{"formula": "Ga2Hf5N3", "sg": "R-3m", "case": "compare: mixture", "xc": "LDA against the same mixture relaxed again", "energy in LDA above the mixture of its competing phases [meV per atom]": 22}
{"formula": "Tl2Ag2HfTe4", "sg": "P42/mcm", "case": "compare: mixture", "xc": "LDA against the same mixture relaxed again", "energy in LDA above the mixture of its competing phases [meV per atom]": 59}